Computed values

khatyrkite (CuAl$_{2}$) was studied in DFT-r2SCAN, where its constant-pressure heat capacity at 300 K equals 70.8 J/(mol K), its mass-specific heat capacity at 300 K equals 0.602 J/g·K and its electronic contribution to the heat capacity equals 0.6 J/(mol K). In experiments on it, the heat capacity is 73.56 J/(mol K) (290 to 373 K, mean over 17-100 C).